DFT results

R-3m Al4C3(0001) with a R-3 CaPdF6(01-12) overlayer was studied in r2SCAN+rVV10, where its interface separation energy equals 2.59 J/m², its shortest nearest-neighbour distance across the interface equals 1.71 Å and its dipole potential step across the interface equals 2.88 eV.
Within r2SCAN+rVV10, the N-terminated ε-Fe2N-structured Ta2N(11−21)/Pb(111) interface is found to have a work of interfacial separation per unit area of 0.94 J/m², a Wad (capped at 2γ_metal) of 0.93 J/m², a wetting angle of 0 deg and an interfacial separation of 2.08 Å.
the rutile-structured ZnF2(110)/Sb(0001) interface was studied in r2SCAN+rVV10 (remark: this method failed a lab check: a work of adhesion's change between two substrates), where its work of interfacial separation per unit area equals 0.30 J/m², its Wad (capped at 2γ_metal) equals 0.30 J/m² and its wetting angle equals 90 deg.
C2/m Ga2O3(100) with a R3c BaB2O4(11-20) overlayer was studied in r2SCAN+rVV10, where its interface separation energy equals 0.710 J/m², its shortest nearest-neighbour distance across the interface equals 1.90 Å and its dipole potential step across the interface equals -1.31 eV.